Computed values

| formula | space group | case | theory | r2SCAN energy change on adsorption of N$_2$ without dissociation [eV] |
|---|---|---|---|---|
| ZrMnNi4 | F-43m | (111) surface | r2SCAN | -1.11 |
| Mg2PtGe | P63/mmc | (0001) surface | r2SCAN | -0.42 |